DFT results

With r2SCAN+rVV10, we obtain for CO₄SF₂ (P4₂cm, No. 101) a magnetic moment of 0.00 μB per formula unit.
With r2SCAN+rVV10, we obtain for ZnAl3ZrN5 (R3m) a magnetic moment of 0.00 μB per formula unit.
Calculations on Sn₃MgAg₂Se₂S₆ (R-3m, No. 166) with r2SCAN meta-GGA yield a magnetic moment of 0.00 μB per formula unit.
Calculations on Sr₂As (I4/mmm, No. 139) with r2SCAN+rVV10 yield a magnetic moment of 0.00 μB per formula unit.
With r2SCAN+rVV10, we obtain for BABF (P6₃/m, No. 176) a magnetic moment of 0.00 μB per formula unit.
Calculations on Mn2Fe3Al4 (C2/m) with r2SCAN meta-GGA (remark: the magnetic order is undecided) yield a magnetic moment of 9.15 μB per formula unit.
With r2SCAN+rVV10, we obtain for CoC4N6 (P42/mnm) (remark: another spin order may be lower) a magnetic moment of 3.00 μB per formula unit.
With r2SCAN meta-GGA, we obtain for SnHg₂Se₄ (Pmn2₁, No. 31) a magnetic moment of 0.00 μB per formula unit.
Calculations on NaCl-type ThGe with r2SCAN+rVV10 yield a magnetic moment of 0.00 μB per formula unit.
With rSCAN, we obtain for IrFeAs (P-62m, No. 189) (remark: another spin order may be lower) a magnetic moment of 2.92 μB per formula unit.
Calculations on SnTi₂N (P6₃/mmc, No. 194) with r2SCAN meta-GGA yield a magnetic moment of 0.00 μB per formula unit.
Calculations on TiCu2Zn3 (P4/mmm) with r2SCAN meta-GGA yield a magnetic moment of 0.00 μB per formula unit.